Calculated properties

## Ga3 Sb3 Zr10 (P6̄2m)
r2SCAN results
r2SCAN work of adhesion to Cu(001): 2.42 J m⁻²
γ_int with Cu(001) (r2SCAN): 0.92 J m⁻²
Wad/W_coh with Cu(001) (r2SCAN): 0.693